crystal, space group, case, functional, result
Ca2CuO2F2, I4/mmm, at 600 K, r²SCAN, lattice contribution to the thermal conductivity 3.8 W/(m·K); lattice thermal conductivity κl in the absence of isotopic disorder 3.8 W/(m·K); lattice thermal conductivity at a grain size of 100 nm 3.3 W/(m·K); phonon thermal diffusivity 1.2 mm²/s; ρc_v 3.20 MJ/(m³ K); heat-capacity-weighted anharmonic linewidth (% of frequency) 7.0
Al(SeO3)2·2H2O, P21/c, -, r2SCAN+rVV10, atomic volume 10.8 Å³/atom